First-principles data

| Compound | Symmetry | System | Functional | Remark | Result | experiment |
|---|---|---|---|---|---|---|
| TaCuK2Se4 | Fddd | - | r2SCAN+rVV10 | without LO-TO splitting | top optical phonon 295 cm-1 | - |
| cubic FeBaO3 | Pm-3m | Cd_{Fe} center, substituted fraction x = 1/7 | DFT-r2SCAN | - | density of states within about 0.4 eV of the Fermi level 0.099 states/eV per atom; spin polarisation near the Fermi level 88.62 %; net spin moment of the cell 22 μB | - |
| Cd2HgSeS2 | Cmc2_1 | - | HSE06+SOC | - | undoped Seebeck coefficient with scattering by density of states (900 K) -738 μV/K | - |
| As2Se2S | C2/m | - | r2SCAN+rVV10 | - | highest phonon frequency 345 cm-1; highest longitudinal phonon frequency at gamma 345 cm-1; mean phonon frequency 149 cm-1; Debye temperature of the mean phonon frequency 285 K; widest phonon gap 27 cm-1; zero point energy 27.7 meV/atom | - |
| hexaindium heptasulfide | P2_1/m | - | r2SCAN shifted to the HSE06 gap | - | theoretical onset above band gap 0.39 eV; onset of direct absorption at 10 per μm 2.48 eV; direct absorption at 589 nm 3.4 per μm; efficiency of an ideal solar cell 0.5 μm thick by direct absorption 18.2 % | - |
| Cu5Y2Ca3O10 | P4/mmm | wavelength: 633, thickness: 10 | r2SCAN, from the optical spectrum | - | plasma energy of the free electrons 3.66 eV | - |
| MoGd2O6 | I-42m | - | r2SCAN and HSE06 | - | largest longitudinal e 0.66 C/m²; size of hydrostatic d 0.0 pC/N; largest longitudinal g 175 mV m/N; largest thickness coupling k2 2.2 %; largest clamped film e31f 1.48 C/m² | - |
| TiHfBa2O6 | P4mm | - | DFT-r2SCAN | - | electrons per atom (filled shells, O 2p) 5.1; band centre from the valence band top (filled shells, O 2p) -2.00 eV | - |
| orthorhombic MoO3 (100)/tetragonal CuGaSe2 (110) | - | - | r2SCAN+rVV10 with HSE06 band edges | - | valence offset (film less substrate) -2.66 eV; conduction offset (film less substrate) -0.816 eV | - |
| TiZr2Se6 | C2/m | - | HSE06+SOC | - | undoped Seebeck coefficient with scattering by density of states (300 K) 720 μV/K; undoped Seebeck coefficient with scattering by density of states (600 K) 364 μV/K; undoped Seebeck coefficient with scattering by density of states (900 K) 252 μV/K | - |
| Mn2Ag5F12 | C2/m | - | r2SCAN+U | - | Curie Weiss temperature 66 K | - |
| SrAu2Sn | Pnma | - | DFT-r2SCAN | - | unscreened plasma energy of free electrons 3.17 eV; least unscreened plasma energy over polarisations 2.69 eV; lowest plasmon 11.23 eV; plasmonic quality −ε1/ε2 at 633 nm 0.27; sunlight absorbed by an opaque piece 41 %; daylight through a 10 nm film 25 % | - |
| W0.63Ir0.37 glass | - | - | DFT-r2SCAN | a learned potential made the glass; some cells are partly ordered; this method failed its lab check | total thermal conductivity at 300 K 5.48 W/(m K); electronic thermal conductivity at 300 K 4.86 W/(m K); vibrational thermal conductivity at 300 K 0.62 W/(m K) | - |
| Pt2Si/Si (111), with segregated S | - | - | DFT-r2SCAN | - | interface energy 0.35 J/m² | - |
| Y5Ga3 | P4/ncc | (101) surface, ending in 2 Y over Y | DFT-r2SCAN | - | surface energy 1.22 J/m2 | - |
| Au3La2Ge5 | Ibam | - | DFT-r2SCAN | - | energy of formation -0.55 eV/atom | - |
| ZnCdEu2 | P4/mmm | - | DFT-r2SCAN | - | mean Bader charge (Eu) 1.10 e; mean Bader charge (Cd) -1.05 e; mean Bader charge (Zn) -1.15 e | - |
| Al4Y4O11 | P1 | - | DFT-r2SCAN | - | density 5.23 g/cm³; energy above competing phases 82 meV/atom; cohesive energy 6.72 eV/atom | - |
| Pt4CaBa | F-43m | - | DFT-r2SCAN | - | field gradient Vzz (Ba) 0.00 ×10²¹ V/m²; field gradient Vzz (Ca) 0.00 ×10²¹ V/m² | - |
| GeNTe | Cm | - | r2SCAN+rVV10 | - | electrons per atom (filled shells, Te 5s) 1.8; band centre from the valence band top (filled shells, Te 5s) -11.09 eV; electrons per atom (filled shells, Te 5p) 4.0; band centre from the valence band top (filled shells, Te 5p) -2.75 eV | - |
| Si3GeSn2 | I-4m2 | - | r2SCANh | - | theoretical band gap 0.95 eV | - |
| AuK2Sb | Cmcm | - | DFT-PBEsol | - | bulk modulus 19 GPa | - |
| Zn2Pt8Sb | C2/m | - | DFT-r2SCAN | - | energy of formation -0.27 eV/atom | - |
| NiBrCl | Pmn2_1 | - | r2SCAN+U+rVV10 shifted to the HSE06 gap | - | refractive index at 589 nm (along a) 2.10; refractive index at 589 nm (along b) 2.09; refractive index at 589 nm (along c) 2.02 | - |
| ZnCdO4 | P21/c | - | DFT-HSE06 | - | theoretical band gap 3.76 eV | - |
| AlV2O4 | P4122 | - | r2SCAN+U | - | density 4.46 g/cm³; energy above competing phases 98 meV/atom | - |
| GaIn5As3PSb2 | P1 | (010)-plane biaxial strain: +1.2% | DFT-PBEsol | - | lowest optical phonon at the zone centre (negative if imaginary) 40.10 cm⁻¹ | - |
| WVO4 | Pmn2_1 | (2+2) SL | DFT-PBEsol | - | net moment 0.24 μB/atom | - |
| Rh6Th2B | Fm-3m | - | DFT-r2SCAN | - | reflectance (450 nm) 47 %; reflectance (550 nm) 41 %; reflectance (633 nm) 47 %; reflectance (650 nm) 46 % | - |
| InLiCl4 | C2/m | - | r2SCAN+rVV10 | - | energy above hull 8 meV/atom; cohesive energy 3.26 eV/atom; density 3.18 g/cm³ | - |
| CuK2RbCs2Sb2 | R-3m | - | r2SCAN+rVV10 | - | volume 38.2 Å³/atom | - |
| Ca2SiO4 | I4/mmm | at 16 GPa | DFT-HSE06 | - | lattice constant a 3.471 Å; lattice constant c 11.39 Å; density 4.168 g/cm³; mean distance to the nearest neighbour 1.892 Å | Ca2SiO4 (II, orthorhombic) at ambient pressure: density = 3.28 g/cm³ (298 K); Ca2SiO4 (α_HP, I4/mmm) at ambient pressure: a = 3.564, c = 11.66 Å |